Computed values

DFT-HSE06 run on Cu₃Rh₂ [I4/mmm, No. 139] (remark: doubtful) finished: V/N = 13 A^3/atom
BEEF-vdW run on chalcopyrite SnCdP₂ [I4̄2d, No. 122] finished: V/N = 27 A^3/atom